Computed values

According to PET-OMat-S (machine-learned potential), LaInAl (P6_3/mmc) has a unit cell volume of 157.7 Å³ and a number of formula units Z of 2.
According to MACE-MPA-0 (machine-learned potential), Ca2ZrSnO6 (P4/mmm) has a unit cell volume of 139.4 Å³ and a number of formula units Z of 1.
According to SevenNet-0 (machine-learned potential), VMn2Al (I4/mmm) has a volume of the conventional unit cell of 98.56 Å³ and a number of atoms in the cell of 8.
At the DFT (PBE) level, LuGaSb (Imma) shows a cell volume V of 295.7 Å³ and a number of atoms in the cell of 12.